## Ca2RuN3 (space group Cmce)
DFT-r2SCAN results
E_form: -0.57 eV per atom

## Zr3TiN4 (space group R-3m), V_Zr (q = 0) center, lattice site 3a (0 0 0), μ_Zr at the Zr-rich limit
DFT-r2SCAN results
formation energy before relaxation: 3.35 eV
change in net magnetic moment: 0.0 μ_B

## MgCdTe2 (space group P-4m2), (112) surface, ending in MgCdTe2 over MgCdTe2, from the bulk band edges
DFT-HSE06 results
surface ionization potential: 6.05 eV

## elemental silver (space group Fm-3m)
DFT-r2SCAN results
total magnetic moment per atom: 0.00 μ_B/atom

## TaPdS2 (space group P-6m2)
DFT-PBEsol results
E_form: -0.84 eV per atom

## Rh2IrPt (space group Pmmm)
DFT-r2SCAN results
volume-specific absorption cross-section σ_abs/V of a small sphere in H₂O (400–700 nm): 6.7 μm²/μm³
volume-specific absorption cross-section σ_abs/V of a small sphere in H₂O (700–1350 nm): 1.4 μm²/μm³

## IrRhCoAl3 (space group P4mm)
PBEsol+DMFT results
largest persistent d-electron local moment in the paramagnet: 0.250 μ_B
highest instantaneous on-site magnetic moment of the d electrons: 1.351 μ_B

## lead orthostannate (space group I4/mmm), under an applied pressure of 12 GPa
DFT-HSE06 results
lattice parameter along the a axis: 3.961 Å
c: 12.51 Å
crystallographic density Dx: 10.11 g cm⁻³
mean nearest-neighbour (NN) spacing: 2.096 Å
mean distance between the tin site and the 6 closest atoms: 2.004 Å

## CoU2S5 (space group C2/c)
DFT-r2SCAN results
Fermi-level DOS projected onto Co 3d orbitals (per eV per Co atom): 0.22
Fermi-level DOS projected onto U 6d orbitals (per eV per U atom): 0.035
Fermi-level DOS projected onto U 5f orbitals (per eV per U atom): 0.39
Fermi-level DOS projected onto S 3p orbitals (per eV per S atom): 0.058

## La2NiSn2 (space group C2/m)
DFT-r2SCAN results
atomic volume: 27.5 A^3/atom

## Cs2HgPo2 (space group C2/m), +0.5% uniaxial strain along [001]
B1WC results
calculated minimum direct band gap: 1.919 eV

## Co3Pa(BO3)4 (space group C2)
r²SCAN+U results
total magnetic moment per atom: 0.00 μ_B/atom

## ScTaPd2Sn2 (space group Pmn21)
DFT-r2SCAN results
bulk modulus B0: 129 GPa

## Ti2Au3Zn3 (space group R3m)
DFT-r2SCAN results
ρλ along the worst axis: 24.4 ×10⁻¹⁶ Ω m²

## glaserite tripotassium sodium disulfate(11-20) slab, outermost layer 2 O, subsurface K3NaS2O4
DFT-r2SCAN results
out-of-plane displacement of outer oxygen atoms (positive away from the slab centre): -0.02 Å

## Li3Ir2H9 (space group P6_3/mmc)
DFT-r2SCAN results
mh (∥ ab): 3.9 mₑ
c-axis hole effective mass: 3.7 mₑ

## β-Ga2O3/β-AlGaO3, pseudomorphic on β-Al0.5Ga1.5O3(010)
a dielectric-dependent hybrid + spin-orbit coupling results
conduction band discontinuity ΔEc (positive if higher in β-AlGaO3): 1.102 eV
calculated band gap Eg of β-Ga2O3: 5.159 eV
calculated band gap Eg of β-AlGaO3: 6.261 eV

## NaCl-type yttrium monoantimonide
r²SCAN+rVV10 results
ε1 at 633 nm: 8.3
absorptive part ε2 of the complex permittivity for 633 nm light: 12

## La3RuN5(101) slab (space group I4/mcm)
r²SCAN+rVV10 results
surface energy per unit area: 1.16 J/m^2

## BaCaSn (space group Pnma)
perturbation theory (r²SCAN) results
optical dielectric constant (AMSET input): 14.2

## Sr3In2(PO4)4 (space group P2_1/c)
r²SCAN + spin-orbit coupling results
VB spin splitting: 0.00 meV
linear spin-splitting coefficient for holes: 0.00 eV Å
spin-orbit-induced spin splitting in the conduction band: 0.00 meV
conduction band spin splitting parameter αc: 0.00 eV Å

## Rb4HgSb2 (space group R-3m)
DFT-r2SCAN results
frequency of the lowest Γ-point optical mode (negative values denote imaginary frequencies): 21.82 cm^-1
direction-averaged lattice contribution to the thermal conductivity at 300 K: 0.630 W m⁻¹ K⁻¹
κ_lat ⊥ c at 300 K: 0.655 W m⁻¹ K⁻¹
κL along the c axis at 300 K: 0.580 W m⁻¹ K⁻¹
average lattice thermal conductivity of the isotopically pure crystal at 300 K: 0.631 W m⁻¹ K⁻¹

## Bi2NiAlO6 (space group R3), at 300 K
r²SCAN+U results
frequency below which phonons contribute 50% of κL in 100 nm grains: 57 cm^-1
frequency below which phonons contribute 90% of κL in 100 nm grains: 212 cm^-1

## potassium aluminum tetrafluoride (space group P4/mbm)
DFT-HSE06 results
clamped-ion dielectric permittivity ε(∞): 1.91
index of refraction: 1.38
optical birefringence: 0.010
reflectance R (hν < Eg): 0.026
electronic polarizability: 4.32 Å³ per formula unit